With HSE06+SOC, we obtain for holes in KCd(CO3)F (P-6c2) (remark: The holes are so heavy that they may hop rather than move in bands, which the calculation assumes) a highest power factor over relaxation time (300 K) of 24 ×10¹⁰ W/(m K² s), a highest power factor over relaxation time (600 K) of 22 ×10¹⁰ W/(m K² s) and a highest power factor over relaxation time (900 K) of 20 ×10¹⁰ W/(m K² s).

With r2SCAN, we obtain for NiZr2S4 (Cm) a distance to the next valence band of 0.15 eV.

Calculations on MgTiAg2 (Fm-3m) with r2SCAN yield a states at the Fermi level of 0.55 per eV per atom.

Calculations on Rb4KHg3F12 (Im-3m) with HSE06 yield a computed gap of one spin of 4.10 eV.